First-principles data

In2ZnTe2Se2 [P1] by r²SCAN+rVV10 and r²SCAN (remark: signs depend on the cell's orientation) -> piezoelectric constant e11 -0.05 C/m², piezoelectric constant e12 -0.02 C/m², piezoelectric constant e13 -0.02 C/m², piezoelectric constant e14 0.14 C/m², piezoelectric constant e15 -0.05 C/m², piezoelectric constant e16 0.01 C/m²
Nb2BaF12 [P1] by r2SCAN (remark: signs depend on the cell's orientation) -> piezoelectric constant e21 0.02 C/m², piezoelectric constant e22 0.08 C/m², piezoelectric constant e23 -0.17 C/m², piezoelectric constant e24 -0.02 C/m², piezoelectric constant e25 -0.10 C/m², piezoelectric constant e26 -0.07 C/m²
AgBi4F13 [I-4] by r2SCAN (remark: signs depend on the cell's orientation) -> piezoelectric constant e14 0.55 C/m², piezoelectric constant e15 0.54 C/m², piezoelectric constant e31 0.22 C/m², piezoelectric constant e36 0.51 C/m²
AlLaBa2S5 [Cmc21] by r²SCAN+rVV10 and r²SCAN (remark: signs depend on the cell's orientation) -> piezoelectric constant e15 0.04 C/m², piezoelectric constant e24 0.07 C/m², piezoelectric constant e31 -0.03 C/m², piezoelectric constant e32 0.20 C/m², piezoelectric constant e33 -0.05 C/m²
CoCu3F8 [P1] by r²SCAN+U and HSE06 (remark: signs depend on the cell's orientation) -> piezoelectric constant e11 -0.08 C/m², piezoelectric constant e12 -0.07 C/m², piezoelectric constant e13 -0.03 C/m², piezoelectric constant e14 0.03 C/m², piezoelectric constant e15 -0.13 C/m², piezoelectric constant e16 -0.03 C/m²
Li3AlSiO5 [Pna21] by r2SCAN (remark: signs depend on the cell's orientation) -> piezoelectric constant e15 -0.20 C/m², piezoelectric constant e24 -0.24 C/m², piezoelectric constant e31 -0.36 C/m², piezoelectric constant e32 -0.35 C/m², piezoelectric constant e33 1.06 C/m²
Ag2HgSiTeS3 [Cm] by r²SCAN+rVV10 and r²SCAN (remark: signs depend on the cell's orientation) -> piezoelectric constant e11 -0.12 C/m², piezoelectric constant e12 0.34 C/m², piezoelectric constant e13 0.24 C/m², piezoelectric constant e15 0.35 C/m², piezoelectric constant e24 -0.61 C/m², piezoelectric constant e26 0.08 C/m²
NH4BAsO4F [Cc] by r²SCAN+rVV10 and r²SCAN (remark: signs depend on the cell's orientation) -> piezoelectric constant e31 -0.09 C/m², piezoelectric constant e32 -0.02 C/m², piezoelectric constant e33 -0.18 C/m², piezoelectric constant e35 -0.04 C/m²
GeTeSe [P1] by r²SCAN+rVV10 and r²SCAN (remark: signs depend on the cell's orientation) -> piezoelectric constant e31 0.03 C/m², piezoelectric constant e32 -0.09 C/m², piezoelectric constant e33 0.03 C/m², piezoelectric constant e34 -0.12 C/m², piezoelectric constant e35 -0.06 C/m², piezoelectric constant e36 0.01 C/m²
GaIr2Nb2Sb [I-42d] by r2SCAN (remark: signs depend on the cell's orientation) -> piezoelectric constant e14 0.52 C/m², piezoelectric constant e36 0.55 C/m²
GaPSe2S2 [P1] by r²SCAN+rVV10 and r²SCAN (remark: signs depend on the cell's orientation) -> piezoelectric constant e31 -0.08 C/m², piezoelectric constant e32 0.10 C/m², piezoelectric constant e33 0.00 C/m², piezoelectric constant e34 0.01 C/m², piezoelectric constant e35 -0.06 C/m², piezoelectric constant e36 0.11 C/m²
YBO2Te [Cmc21] by r2SCAN (remark: signs depend on the cell's orientation) -> piezoelectric constant e15 0.00 C/m², piezoelectric constant e24 0.03 C/m², piezoelectric constant e31 0.03 C/m², piezoelectric constant e32 -0.05 C/m², piezoelectric constant e33 -0.07 C/m²
CuInSiSe4 [I-4] by r²SCAN+rVV10 and r²SCAN (remark: signs depend on the cell's orientation) -> piezoelectric constant e14 0.12 C/m², piezoelectric constant e15 0.07 C/m², piezoelectric constant e31 0.13 C/m², piezoelectric constant e36 0.27 C/m²
C12H16AgBF4N4O2 [P-4] by r²SCAN+rVV10 and r²SCAN (remark: signs depend on the cell's orientation) -> piezoelectric constant e14 -0.04 C/m², piezoelectric constant e15 0.04 C/m², piezoelectric constant e31 0.05 C/m², piezoelectric constant e36 0.01 C/m²
cristobalite-like germanium diselenide [I-42d] by r²SCAN+rVV10 and r²SCAN (remark: signs depend on the cell's orientation) -> piezoelectric constant e14 -0.05 C/m², piezoelectric constant e36 0.12 C/m²
BiAgY4S8 [R3m] by r²SCAN+rVV10 and r²SCAN (remark: signs depend on the cell's orientation) -> piezoelectric constant e15 0.05 C/m², piezoelectric constant e22 0.04 C/m², piezoelectric constant e31 0.12 C/m², piezoelectric constant e33 0.37 C/m²
ordered ZnGeAs1.5P0.5 [C2] by r2SCAN (remark: signs depend on the cell's orientation) -> piezoelectric constant e14 -0.11 C/m², piezoelectric constant e16 0.11 C/m², piezoelectric constant e21 0.11 C/m², piezoelectric constant e22 0.02 C/m², piezoelectric constant e23 -0.02 C/m², piezoelectric constant e25 -0.07 C/m²
Ru3PtY2Ba6O18 [P3m1] by r²SCAN and HSE06 (remark: signs depend on the cell's orientation) -> piezoelectric constant e15 -0.01 C/m², piezoelectric constant e22 0.04 C/m², piezoelectric constant e31 0.30 C/m², piezoelectric constant e33 0.58 C/m²